Simulation summary

1. Al3Re4 (#139): a learned potential, quasi-harmonic to first order, on a structure that the potential relaxed and DFT didn't thermal expansion along c at 300 K by a learned potential 6.1 10⁻⁶/K